{"formula": "Cd2VZn", "sg": "P4/mmm", "xc": "DFT-r2SCAN", "formation energy [eV/atom]": 0.22}
{"formula": "Ca3CuPt3", "sg": "Cmcm", "xc": "DFT-r2SCAN", "imaginary part of the interband dielectric function at 3 eV": 9.2, "imaginary part of the interband dielectric function at 5 eV": 6.2}